DFT results

DFT-r2SCAN gives HgMg<sub>3</sub>O<sub>4</sub> (space group #65) an average electron effective mass of 0.27 m_0.